First-principles data

YNbRh₂Sb₂ (Pmn2₁, no. 31) by r2SCAN meta-GGA → electron Fröhlich parameter αe 0.361, Eb (electron polaron) 9.9 meV, electron polaron mass 0.85 mₑ, Fröhlich α (holes) 0.351, hole-polaron binding energy Eb 9.5 meV, m_pol (holes) 0.71 mₑ
ThPd₆Pb (P4/mmm, no. 123) by r2SCAN meta-GGA → V/N 17.7 Å^3/atom
SrYCu₁₀ (Pmmm, no. 47) by r2SCAN meta-GGA → ε2^inter(3 eV) 8.2, ε2^inter(5 eV) 5.8
Ga in place of Si at the interface of CoSi2(001) on Si(001), sevenfold, 1.69×10¹⁴ per cm² by HSE06 hybrid DFT (remark: another sort of site lies lower; a nearly equal site gives another shift; the contact is strongly strained; an idealized interface; the same calculation in r2SCAN failed its lab check) → segregation energy from bulk Si -0.71 eV, bulk-to-interface segregation energy ΔE_seg (CoSi₂ bulk reference) -0.36 eV, partition energy in CoSi₂ relative to Si -0.35 eV
In₂TeSe₄ (I4/m, no. 87), calculated at 600 K by r²SCAN+rVV10 → wavenumber below which modes carry 50% of the heat in a polycrystal with 100 nm grains 36 cm^-1, wavenumber below which modes carry 90% of the heat in a polycrystal with 100 nm grains 92 cm^-1
NaY2US6 (R3) by r²SCAN+rVV10 shifted to the HSE06 gap → static index of refraction (electronic only) 2.30, high-frequency dielectric constant ε∞ 5.28, n(589 nm) 2.42, static electronic birefringence 0.008, birefringence (λ = 589 nm) 0.007, Abbe value 14
Cs₂AgEuCl₆ (Fm3̄m, no. 225) by r²SCAN+rVV10 → silver site moment -0.14 μ_B, europium site moment 6.27 μ_B, chlorine site moment -0.04 μ_B
ScNi₂Ga (110) (Fm3̄m, no. 225), ScNi₂Ga-terminated, with ScNi₂Ga beneath by r2SCAN meta-GGA → out-of-plane displacement of outer scandium atoms (positive away from the slab centre) 0.15 Å, out-of-plane displacement of outer nickel atoms (positive away from the slab centre) -0.16 Å, out-of-plane displacement of outer gallium atoms (positive away from the slab centre) -0.02 Å
Ag₂FeGaO₄ (P3̄m1, no. 164), calculated at 600 K by r²SCAN+U → wavenumber below which modes carry 50% of the heat in a polycrystal with 100 nm grains 114 cm^-1, wavenumber below which modes carry 90% of the heat in a polycrystal with 100 nm grains 279 cm^-1
Nb2CoP (P21/m) by r2SCAN meta-GGA (remark: metallic, and in good metals electrons carry most of the heat) → B/G 1.89, longitudinal wave velocity 6.96 km/s, transverse wave speed cT 3.88 km/s, average speed of sound 4.32 km/s, characteristic Debye temperature Θ 528 K, glass limit of κ_lat 1.4 W/(m·K)
hexagonal Dy(OH)₃ by r2SCAN meta-GGA → electron Fröhlich parameter αe 2.90, Eb (electron polaron) 185 meV, electron polaron mass 1.0 mₑ, Fröhlich α (holes) 4.28, hole-polaron binding energy Eb 275 meV, mean LO phonon frequency ωLO 61 meV
Nd₂SnS₄ (100) (I4̄2d, no. 122) by r2SCAN meta-GGA (remark: 4f levels left out) → surface ionization potential 4.80 eV